Computed values

Calculations on a missing sulfur atom (v_S) in RbYS2 (R-3m) with DD-RSH-CAM (remark: further charges may be stable) yield a (+2/+1) defect level above the top of the valence band of 2.39 eV, a (+2/+1) defect level below the bottom of the conduction band of 1.68 eV, a (+1/0) defect level above the top of the valence band of 3.39 eV and a donor ionization energy (+1/0) of 0.68 eV.
With HSE06, we obtain for neodymium on the calcium site (Nd_Ca) in Sr2CaBN3 (P4/mmm) (remark: 4f levels left out) a (+1/0) defect level above the top of the valence band of 1.70 eV and a donor ionization energy (+1/0) of 0.00 eV.
With r2SCAN, we obtain for lead on the silicon site (Pb_Si) in a-Si33.33O66.67 (arithmetic mean over sites) (remark: the same calculation in HSE06 failed its lab check; a learned potential made the glass) a (+1/0) defect level above the top of the valence band of -0.32 eV, an acceptor ionization energy (0/-1) of 3.14 eV and a (-1/-2) defect level above the top of the valence band of 4.00 eV.
Calculations on aluminum on the zinc site (Al_Zn) in stannite-type CuZn2InS4 with r2SCAN with HSE06 band edges yield a (+1/0) defect level above the top of the valence band of 2.02 eV and a donor ionization energy (+1/0) of 0.03 eV.
Calculations on a zinc-on-tellurium antisite defect (Zn_Te) in garnet-type Ca3Zn3Te2O12 with r2SCAN with HSE06 band edges yield a (-3/-4) defect level above the top of the valence band of 4.07 eV and a (-3/-4) defect level below the bottom of the conduction band of 0.16 eV.
Calculations on Sc vacancy in ScSb3Te6 (R-3m) with HSE06 (remark: further charges may be stable) yield a (+1/-3) defect level above the top of the valence band of 0.32 eV and a (+1/-3) defect level below the bottom of the conduction band of 0.70 eV.
With HSE06, we obtain for germanium on the selenium site (Ge_Se) in 2H-WSe2 an acceptor ionization energy (0/-1) of 0.59 eV, a (0/-1) defect level below the bottom of the conduction band of 0.93 eV, a (-1/-2) defect level above the top of the valence band of 1.23 eV and a (-1/-2) defect level below the bottom of the conduction band of 0.29 eV.
With DD-RSH-CAM, we obtain for interstitial oxygen (O_i) in BaAs2O6 (C2/c) a (+2/+1) defect level above the top of the valence band of 1.55 eV, a (+2/+1) defect level below the bottom of the conduction band of 5.60 eV, a (+1/0) defect level above the top of the valence band of 3.25 eV, a donor ionization energy (+1/0) of 3.91 eV, a (0/-2) defect level above the top of the valence band of 3.92 eV and a (0/-2) defect level below the bottom of the conduction band of 3.23 eV.
Calculations on the indium-carbon pair (In_Ga–C_Ga) in GaN with HSE06 yield a (+2/+1) defect level above the top of the valence band of 0.43 eV, a (+2/+1) defect level below the bottom of the conduction band of 2.77 eV, a (+1/0) defect level above the top of the valence band of 3.00 eV and a donor ionization energy (+1/0) of 0.20 eV.
Calculations on interstitial protactinium (Pa_i) in RbPaS3 (Pm-3m) with r2SCAN+rVV10 with HSE06 band edges (remark: further charges may be stable) yield a (+2/0) defect level above the top of the valence band of 1.69 eV and a (+2/0) defect level below the bottom of the conduction band of 0.44 eV.
With DD-RSH-CAM, we obtain for O vacancy in ZnGa3ON3 (P1) (site 1a at 0.48 0.48 0.7) (remark: further charges may be stable) a (+2/+1) defect level above the top of the valence band of 1.43 eV, a (+2/+1) defect level below the bottom of the conduction band of 1.78 eV, a (+1/0) defect level above the top of the valence band of 1.44 eV and a donor ionization energy (+1/0) of 1.76 eV.
Calculations on the cobalt interstitial (Co_i) in Dy2O3 (Ia-3) with HSE06 (remark: 4f levels left out) yield an acceptor ionization energy (0/-1) of 4.98 eV and a (0/-1) defect level below the bottom of the conduction band of 0.50 eV.
Calculations on the vacancy-vacancy pair (v_Si–v_O) in zircon-type HfSiO4 with r2SCAN (remark: the host may rearrange around v_O–v_Si(+1); v_O–v_Si can rearrange into a lower defect) yield a (+1/-2) defect level above the top of the valence band of 1.62 eV.
With HSE06, we obtain for nitrogen on the oxygen site (N_O) in Ba2BiSbO6 (C2/m) (Wyckoff position 8j (0.03, 0.27, 0.3)) a (+1/0) defect level above the top of the valence band of 0.21 eV, a donor ionization energy (+1/0) of 2.60 eV, an acceptor ionization energy (0/-1) of 0.57 eV and a (0/-1) defect level below the bottom of the conduction band of 2.24 eV.
Calculations on a missing selenium atom (v_Se) in BaLaAuTeSe2 (Cmcm) with DD-RSH-CAM (remark: further charges may be stable) yield a (+2/0) defect level above the top of the valence band of 0.62 eV and a (+2/0) defect level below the bottom of the conduction band of 1.30 eV.
With HSE06, we obtain for magnesium on the copper site (Mg_Cu) in Cu2ZrTe3 (C2/m) (4i position, fractional coordinates 0.05, 0, 0.15) a (+1/0) defect level above the top of the valence band of 0.24 eV and a donor ionization energy (+1/0) of 0.06 eV.
With r2SCAN with HSE06 band edges, we obtain for samarium on the bismuth site (Sm_Bi) in Bi2Si3O9 (P6_3/m) (remark: 4f levels left out) a (+1/0) defect level above the top of the valence band of 0.51 eV and a donor ionization energy (+1/0) of 4.58 eV.
With r2SCAN with HSE06 band edges, we obtain for antimony on the tin site (Sb_Sn) in LiNbO3-type ZnSnO3 (R3c) a (+1/0) defect level above the top of the valence band of 3.13 eV and a donor ionization energy (+1/0) of 0.01 eV.
With HSE06, we obtain for fluorine on the oxygen site (F_O) in Sr3MgPtO6 (R-3c) a (+1/0) defect level above the top of the valence band of 2.16 eV, a donor ionization energy (+1/0) of 2.33 eV, an acceptor ionization energy (0/-1) of 2.51 eV and a (0/-1) defect level below the bottom of the conduction band of 1.98 eV.
With r2SCAN with HSE06 band edges, we obtain for a missing nitrogen atom (v_N) in Hf3O3N2 (Cm) (2a site at (0.82, 0, 0.06)) (remark: further charges may be stable) an acceptor ionization energy (0/-1) of 4.16 eV and a (0/-1) defect level below the bottom of the conduction band of 0.38 eV.
Calculations on Sb on Te's site in Ag2TeO3 (P21/c) with r2SCAN with HSE06 band edges yield an acceptor ionization energy (0/-1) of 0.98 eV and a (0/-1) defect level below the bottom of the conduction band of 2.13 eV.
Calculations on tungsten on the niobium site (W_Nb) in fergusonite LaNbO4 (C2/c) with HSE06 yield a (+1/0) defect level above the top of the valence band of 4.06 eV and a donor ionization energy (+1/0) of 1.31 eV.
Calculations on interstitial H in Lu3ScO6 (R-3) with r2SCAN with HSE06 band edges yield a (+1/-1) defect level above the top of the valence band of 3.54 eV and a (+1/-1) defect level below the bottom of the conduction band of 2.41 eV.
With HSE06, we obtain for nitrogen on the sulfur site (N_S) in Ba2LaAg5S6 (C2/m) (4i position, fractional coordinates 0.13, 0, 0.45) a (+1/-1) defect level above the top of the valence band of 0.47 eV and a (+1/-1) defect level below the bottom of the conduction band of 1.78 eV.
Calculations on a missing oxygen atom (v_O) in collinsite (Ca2Mg(PO4)2·2H2O) (2i position, fractional coordinates 0.07, 0.95, 0.28) with r2SCAN with HSE06 band edges (remark: further charges may be stable) yield a (+2/0) defect level above the top of the valence band of 2.69 eV and a (+2/0) defect level below the bottom of the conduction band of 4.78 eV.
With r2SCAN with HSE06 band edges, we obtain for manganese on the germanium site (Mn_Ge) in Ge(SeO3)2 (Pa-3) (remark: further charges may be stable) an acceptor ionization energy (0/-1) of 3.53 eV, a (0/-1) defect level below the bottom of the conduction band of 1.57 eV, a (-1/-2) defect level above the top of the valence band of 4.52 eV and a (-1/-2) defect level below the bottom of the conduction band of 0.57 eV.
With HSE06, we obtain for phosphorus on the sulfur site (P_S) in CdI2-type HfS2 an acceptor ionization energy (0/-1) of 0.60 eV and a (0/-1) defect level below the bottom of the conduction band of 1.28 eV.
Calculations on calcium on the lanthanum site (Ca_La) in La2MgNiO6 (R-3) with HSE06 yield a (+1/-1) defect level above the top of the valence band of 0.48 eV and a (+1/-1) defect level below the bottom of the conduction band of 2.20 eV.
Calculations on beryllium on the boron site (Be_B) in AgBSe2 (I-42d) with HSE06 yield an acceptor ionization energy (0/-1) of 0.06 eV and a (0/-1) defect level below the bottom of the conduction band of 2.56 eV.
With DD-RSH-CAM, we obtain for Te vacancy in AgAlTe2 (I-42d) a (+2/0) defect level above the top of the valence band of 0.64 eV, a (+2/0) defect level below the bottom of the conduction band of 1.85 eV, an acceptor ionization energy (0/-1) of 1.26 eV, a (0/-1) defect level below the bottom of the conduction band of 1.23 eV, a (-1/-2) defect level above the top of the valence band of 1.77 eV and a (-1/-2) defect level below the bottom of the conduction band of 0.73 eV.
Calculations on chlorine on the oxygen site (Cl_O) in Ge(TeO3)2 (P2_1/c) (Wyckoff position 4e at (0.19, 0.09, 0.24)) with HSE06 yield a (+1/0) defect level above the top of the valence band of 3.23 eV, a donor ionization energy (+1/0) of 2.15 eV, an acceptor ionization energy (0/-1) of 4.10 eV and a (0/-1) defect level below the bottom of the conduction band of 1.28 eV.
Calculations on interstitial niobium (Nb_i) in InNbO4 (P2/c) with DD-RSH-CAM yield a (+2/+1) defect level above the top of the valence band of 4.20 eV, a (+2/+1) defect level below the bottom of the conduction band of 1.75 eV, a (+1/0) defect level above the top of the valence band of 4.53 eV, a donor ionization energy (+1/0) of 1.42 eV, an acceptor ionization energy (0/-1) of 5.18 eV and a (0/-1) defect level below the bottom of the conduction band of 0.77 eV.